First-principles data

Formula	Symmetry	System	Theory	Remark	Result
Sr₅InGa₅	P-6m2, #187	neutral gallium self-interstitial (Gaᵢ), 33-atom cell	GGA-PBEsol	-	DOS within ~0.4 eV of EF 0.482 states/eV per atom
CdBe2HgSe4	I-42m	-	mTASK	-	direction-averaged hole mass mh (harmonic mean) 0.356 mₑ
Cs₃LiV₂Cl₉	C2/m, #12	-	r²SCAN+U+rVV10	-	electron effective mass m* 14.00 mₑ
Ca₂MgPt₄Si₃	P-4m2, #115	-	r²SCAN	-	shear modulus μ 23.4 GPa; modulus of elasticity 66.0 GPa; Poisson ratio (ν) 0.41; density 8.97 g cm⁻³; modulus of hydrostatic compression 122 GPa; AU 5.9
ordered CaMg₀.₅Zn₁.₅Si₂	P-4m2, #115	-	r²SCAN	-	Fermi-level density of states 0.19 per eV per atom
Bi₆Se₄S₂Te₃	Cm, #8	-	r²SCAN+D3(BJ)	-	formation energy -0.35 eV/atom
ordered BaTe₀.₅Se₁.₅	Immm, #71	-	r²SCAN+rVV10	metallic, and in good metals electrons carry most of the heat	B/G ratio 2.20; longitudinal elastic wave velocity (vl) 3.49 km s⁻¹; transverse elastic wave velocity vt 1.86 km s⁻¹; average speed of sound 2.08 km s⁻¹; Debye temperature θD 192 K; minimum lattice thermal conductivity 0.39 W/(m·K)
Ir₁₂Co₂Ni	I4/m, #87	-	MS0	-	net magnetization 0.37 Bohr magnetons per atom